Calculated properties

Formula; Symmetry; Case; Functional; Remark; Result
orthorhombic barium disilicide; -; -; HSE06 + SOC; -; "undoped a-axis Seebeck coefficient at 600 K 610 uV/K; undoped a-axis Seebeck coefficient at 900 K 396 uV/K; intrinsic Sbb(600 K) -386 uV/K; intrinsic Sbb(900 K) -463 uV/K; Seebeck tensor component Scc at 600 K without doping -239 uV/K; Seebeck tensor component Scc at 900 K without doping -290 uV/K"
Hg2GeSiAs4; I-4; -; r2SCAN+rVV10; may be too low, without LO-TO splitting; largest phonon frequency in the Brillouin zone 388 cm^-1
AuAsO4; C2/c; N-on-O substitution, on the 8f position with (x, y, z) = (0.02, 0.23, 0.07); r2SCAN with HSE06 band edges; -; "(+1/0) CTL above the VBM 0.65 eV; (+1/0) CTL below the CBM 3.07 eV; (0/-1) CTL above the VBM 2.77 eV; (0/-1) CTL below the CBM 0.95 eV"
SrScSn; -; slab model of the (100) surface, slab thickness of about 7 Å, surface indexed in the ordered cell; DFT-PBEsol; -; electron work function 3.24 eV
Ca2ZnGa2; C2/m; -; DFT-r2SCAN; -; bulk modulus B 49 GPa
In3MoO7; P21; -; r2SCAN+U; -; "E_hull 81 meV atom⁻¹; calculated density 6.87 g/cm3"
Ba2RuH6; Fm-3m; positive charge carriers (holes); r2SCAN + SOC; The holes are so heavy that they may hop rather than move in bands, which the calculation assumes; "thermopower S with 1e+18 carriers/cm³ at 900 K 892 uV/K; thermopower S with 1e+19 carriers/cm³ at 900 K 693 uV/K; thermopower S with 1e+20 carriers/cm³ at 900 K 495 uV/K; thermopower S with 1e+21 carriers/cm³ at 900 K 298 uV/K"
SnPO3F (tin(II) monofluorophosphate); P21/c; S-on-F substitution; r2SCAN+rVV10 with HSE06 band edges; -; "ZPL of the conduction-band-to-defect transition (initial charge state 0) 2.73 eV; lattice reorganization energy λ (e⁻ capture, initial q = 0) 1.14 eV; average phonon energy for electron capture in charge state 0 57 meV; classical energy barrier to non-radiative electron capture by the defect in charge state 0 0.55 eV; vertical emission energy for radiative electron capture by the 0 state 1.59 eV; full width at half maximum of the emission band at 300 K for electron capture at charge 0 0.67 eV"
LaYTe3; Cmcm; -; r2SCAN+rVV10 shifted to the HSE06 gap; -; "calculated absorption onset energy minus bandgap 0.97 eV; photon energy at which the direct absorption coefficient reaches 10 μm⁻¹ 2.43 eV; coefficient of direct absorption for 589 nm light 6.2 per μm; ideal solar cell efficiency for a 0.5 μm thick absorber with direct absorption only 7.6 %"
ordered KLiSe0.5Te0.5; P4mm; +1.2% axial strain in the [110] direction; DFT (LDA); -; ε(0) 8.4
β-bismuth fluoride(100) slab; -; film thickness 6.5 Å; DFT-PBEsol; -; VBM depth below vacuum 7.75 eV
BaSn2; P-3m1; -; DFT-r2SCAN; may be too low, without LO-TO splitting; largest phonon frequency in the Brillouin zone 160 cm^-1
CaLaGa3S7; P21; -; DFT-r2SCAN; -; "root mean square displacement (RMSD) of Ca along the crystallographic a axis at 298 K 0.139 Å; √⟨u_b²⟩ of Ca at 298 K 0.146 Å; √⟨u_c²⟩ of Ca at 298 K 0.180 Å; root mean square displacement (RMSD) of La along the crystallographic a axis at 298 K 0.104 Å; √⟨u_b²⟩ of La at 298 K 0.106 Å; √⟨u_c²⟩ of La at 298 K 0.104 Å"
CaYMg2Au4; R-3m; -; DFT-r2SCAN; -; density of states at the Fermi level 0.53 per eV per atom
Nb2IrS6; C2/m; -; r2SCAN+rVV10; -; "bulk interlayer spacing 5.92 Å; distance of closest approach between atoms of different layers 3.34 Å"
NiMn4O8; C2/m; -; r2SCAN+U; -; "mean Bader basin volume V_Bader of Ni 8.1 Å3; mean Bader basin volume V_Bader of Mn 7.6 Å3; mean Bader basin volume V_Bader of O 12.9 Å3"